Task: estimate the r2SCAN result for RbReO4 [I41/a].
Answer: volume 18.8 Å³ per atom

Task: estimate the r2SCAN+rVV10 result for Rb2Pd2NpSe4 [C2/m].
Answer: theoretical band gap 0.00 eV

Task: estimate the r2SCAN+rVV10 result for TiSe2 (titanium(IV) selenide) [R3m] (element: Mg).
Answer: Mg intercalation capacity 84 mAh/g

Task: estimate the PBEsol result for CoCu2Sn4 [C2/m].
Answer: compression modulus 99 GPa

Q: What does r2SCAN+rVV10 give for Ge2ON2 (1 0 0) [Cmc2_1]?
A: The surface energy per unit area is 2.15 J m-2.

Q: What does EAM (force field) give for Ti4Ag [I4/mmm]?
A: The compression modulus is 98 GPa.

Task: estimate the r2SCAN result for Mg2HgCdS4 [I-42m].
Answer: B/G ratio 3.27, P-wave velocity VP 4.45 km s⁻¹, transverse wave speed cT 2.08 km s⁻¹, mean sound velocity vm 2.34 km s⁻¹, Debye temperature 241 K and glass limit of κ_lat 0.57 W/(m·K)

Task: estimate the r2SCAN result for BaCa5 [Cmmm].
Answer: Vzz(Ba) 0.64 ×10²¹ V/m², EFG asymmetry parameter η at the Ba site 0.70, Ba NQCC (absolute value) 3.64 MHz and highest Ba NQR frequency 1.96 MHz

Q: What does r2SCAN give for AgHg2GaS4 [I-42m]?
A: The formation energy is -0.42 eV per atom.

Q: What does r2SCAN+rVV10 with HSE06 band edges give for the Ta(110)/Al-ended LiAlO2(101) interface?
A: The φBn is 2.60 eV.

Task: estimate the r2SCAN + spin-orbit coupling result for Cu2WTe4 [I-42m] (remark: The undoped crystal's own electrons and holes change the coefficient by 10 μV/K or more up to 10¹⁸ per cm³ at 600 K and up to 10¹⁹ at 900 K, and the second set's often at heavier doping and lower temperature too. Those values hang on the gap, and on giving electrons and holes the same relaxation time. r2SCAN usually makes a gap too narrow. HSE06 gives these bands a gap of 0.95 eV).
Answer: undoped conductivity σ along lattice vector a divided by scattering time τ at 300 K 9.3e-06 ×10¹⁸ per Ω m s, undoped conductivity σ along lattice vector a divided by scattering time τ at 600 K 0.018 ×10¹⁸ per Ω m s, undoped conductivity σ along lattice vector a divided by scattering time τ at 900 K 0.29 ×10¹⁸ per Ω m s, intrinsic σ/τ along c at 300 K 5.6e-06 ×10¹⁸ per Ω m s, intrinsic σ/τ along c at 600 K 0.0059 ×10¹⁸ per Ω m s and intrinsic σ/τ along c at 900 K 0.087 ×10¹⁸ per Ω m s

Q: What does r2SCAN with HSE06 band edges give for the point defect V_Mo in Sr2ZnMoO6 [I4/m]?
A: The transition level ε(3+/4+) measured from the VBM is 0.84 eV, the transition level ε(3+/4+) measured down from the CBM is 2.80 eV, the transition level ε(6-/2-) measured from the VBM is 2.28 eV and the transition level ε(6-/2-) measured down from the CBM is 1.37 eV.

Q: What does r2SCAN give for Ba2PtZn6 [P-3m1]?
A: The crystallographic density Dx is 7.02 g cm⁻³.

Task: estimate the r2SCAN+D4 result for Ba2HgO2Br2 [C2/m] (+1.2% uniaxial strain along [001]).
Answer: lowest optical phonon frequency at Γ (imaginary shown as negative) 63.71 cm^-1, mean clamped-ion dielectric constant 3.637 and directionally averaged long-wavelength refractive index 1.907

Q: What does r2SCAN give for BaMg2PtAu [I4mm] (remark: metallic, and in good metals electrons carry most of the heat)?
A: The electronic part of the thermal conductivity at 300 K derived from the electrical resistivity via the W–F law is 54 W/(m·K), the B/G ratio is 2.63, the P-wave velocity VP is 3.32 km s⁻¹, the transverse wave speed cT is 1.67 km s⁻¹, the mean sound velocity vm is 1.87 km s⁻¹, the Debye temperature is 193 K and the glass limit of κ_lat is 0.45 W/(m·K).

Task: estimate the r2SCAN shifted to the HSE06 gap result for K3Ac(BO3)2 [P-3m1].
Answer: direct-transition absorption onset at α = 1 × 10⁴ cm⁻¹ 5.77 eV, theoretical absorption threshold measured from the band-gap energy 1.38 eV, direct-transition absorption onset at α = 10 × 10⁴ cm⁻¹ 7.02 eV, optical absorption coefficient for vertical transitions at a wavelength of 589 nm 0.00 per μm and η_max of an ideal 0.5 μm thick solar cell (direct transitions only) 0.0 %

Task: estimate the r2SCAN result for CrRh4AgGa2 [P4/mmm].
Answer: formation energy -0.37 eV per atom

Q: What does HSE06 give for the NiGe/Ge interface with NiGe(001) ∥ Ge(001) (remark: an idealized interface; the same calculation in r2SCAN failed its lab check)?
A: The n-type Schottky barrier height is 0.73 eV and the valence-band Schottky barrier is 0.01 eV.

Task: estimate the r2SCAN result for SrPt2InSi [P4/nmm].
Answer: bare Drude plasma energy 4.89 eV, smallest eigenvalue of the unscreened plasma frequency tensor 4.35 eV, lowest volume plasmon energy Ep 13.70 eV, plasmonic quality factor −ε1/ε2 at 633 nm 0.75, total solar absorptance of an opaque surface 34 % and visible light transmission (VLT) through a 10 nm film 37 %

Task: estimate the r2SCAN, for the best-conducting or the mean polarisation result for HoTaC2 [R-3m] (remark: above a zero of ε1 at 0.61 eV that is too damped to count).
Answer: lowest plasmon energy ħω_p (highest-conductivity or averaged polarization) 20.46 eV

Task: estimate the PBEsol result for CdSnO3 (cadmium metastannate) [R-3c] (remark: doubtful).
Answer: mean clamped-ion dielectric constant 5.333 and directionally averaged long-wavelength refractive index 2.309

Task: estimate the rev-vdW-DF2 result for ZrW2O8 (zirconium tungstate) [P-3m1].
Answer: crystallographic density Dx 5.36 g cm⁻³ and signed distance to the hull of all other phases (positive above) 64 meV/atom
In the lab, ZrW2O8 (P213) shows a density of 5.08 g/cm³.

Task: estimate the HSE06 result for K3MnF6 [P2_1/c].
Answer: size of the largest magnetic moment inside any manganese atomic sphere 3.30 μ_B

Task: estimate the HSE06 result for the Ge_Si–Pt_Si pair in diamond cubic elemental silicon [Fd-3m] (remark: another spin is within 0.1 eV).
Answer: M_tot (q = 0) 0 μ_B and M_tot (q = -1) 3 μ_B

Task: estimate the r2SCAN+U shifted to the HSE06 gap result for NaMo2(PO4)3 [C2].
Answer: real part of the refractive index for E ∥ b at 589 nm 1.87, refractive index at 589 nm at 11° to the c axis 1.87 and 589 nm refractive index along an indicatrix axis inclined at 46° to a 2.16

Task: estimate the r2SCAN result for WAl5 [P6_322].
Answer: transition temperature Tc calculated with μ* set to 0.10 0.00 K and transition temperature Tc calculated with μ* set to 0.16 0.00 K

Q: What does r2SCAN+rVV10 give for PtSe2F [P-1] (temp. 300 K)?
A: The κ_lat is 4.1 W/(m·K), the κ_lat without phonon-isotope scattering is 4.2 W/(m·K), the κph with boundary scattering for 100 nm grains is 2.9 W/(m·K), the lattice thermal diffusivity αL is 2.0 mm²/s, the CV/V is 2.02 MJ/(m³ K) and the heat-capacity-weighted anharmonic linewidth-to-frequency ratio in percent is 1.6.

Q: What does r2SCAN shifted to the HSE06 gap + spin-orbit coupling give for NaBiSeS [R3m]?
A: The theoretical absorption threshold measured from the band-gap energy is 0.21 eV, the direct-transition absorption onset at α = 10 × 10⁴ cm⁻¹ is 1.96 eV, the optical absorption coefficient for vertical transitions at a wavelength of 589 nm is 19 per μm and the η_max of an ideal 0.5 μm thick solar cell (direct transitions only) is 26.6 %.

Q: What does LDA give for the point defect Se_Zn (site 2 of 5) in ZnS (zinc monosulfide) [Cm] (1 in every 15 substituted) (remark: doubtful: it includes the strain energy of another functional's geometry)?
A: The substitution energy is 3.60 eV.

Task: estimate the r2SCAN result for La3CuAu2 [Cmmm].
Answer: compression modulus 65 GPa

Q: What does r2SCAN give for ScTaP2 [R3m]?
A: The small-sphere absorption in water over the 400–700 nm range is 12 μm²/μm³ and the small-sphere absorption in water over the 700–1350 nm range is 2.9 μm²/μm³.

Task: estimate the r2SCAN result for RuN2 (ruthenium dinitride) [Pnnm].
Answer: electrical resistivity at 300 K 32.0 μΩ·cm